Computed values

Mg<sub>3</sub>IrAg (Cmcm) was studied in r²SCAN, where its mean Bader basin volume V<sub>Bader</sub> of Mg equals 6.4 Å3, its mean Bader basin volume V<sub>Bader</sub> of Ir equals 38.5 Å3 and its mean Bader basin volume V<sub>Bader</sub> of Ag equals 27.7 Å3. SmCu2Al (P63/mmc) was studied in r²SCAN, where its density equals 6.99 g/cm^3, its decomposition energy (negative if stable) equals 26 meV/atom and its electronic DOS g(E<sub>F</sub>) equals 0.68 per eV per atom. Li<sub>2</sub>LaAlO<sub>4</sub> (I-42m) was studied in HSE06, where its calculated max. energy gap near E<sub>F</sub> equals 6.621 eV and its calculated E<sub>LUMO</sub> − E<sub>HOMO</sub> equals 6.621 eV. The point defect Vac<sub>Hf</sub> in ferroelectric orthorhombic hafnia was studied in HSE06 (remark: v_Hf(-4) may not be converged; v_Hf can rearrange into a lower defect), where its net spin moment at charge -4 equals 0 Bohr magnetons. Within r²SCAN, hexagonal monocalcium aluminate is found to have a pressure derivative of the band gap of 53.8 meV/GPa, a calculated volumetric deformation potential of the energy gap of -4.38 eV, a calculated dE_g^dir/d ln V of -4.38 eV and an incompressibility K of 81.3 GPa. Within r²SCAN, Ba<sub>2</sub>MgSi<sub>2</sub>O<sub>7</sub> (barium magnesium disilicate) (C2/c) (temperature: 300 K) is found to have a κ<sub>L</sub> of 3.6 W/m·K, an isotopically pure lattice thermal conductivity of 3.6 W/m·K, a lattice thermal conductivity at a grain size of 100 nm of 2.6 W/m·K, a thermal diffusivity due to phonons of 1.8 mm²/s, an isochoric heat capacity Cv of 1.97 MJ/(m³ K) and a heat-capacity-weighted anharmonic linewidth (% of frequency) of 2.3. 4Hb-TaS2 (P63/mmc) was studied in HSE06+D3(BJ), where its N(E) within ~0.4 eV of E<sub>F</sub> equals 0.404 states/eV per atom. Within HSE06, CaZr<sub>2</sub>TeO<sub>8</sub> (Cmmm) ((001) biaxial strain, ε = +1.5%) (remark: without LO-TO splitting) is found to have a highest optical phonon frequency at Γ of 782 cm-1.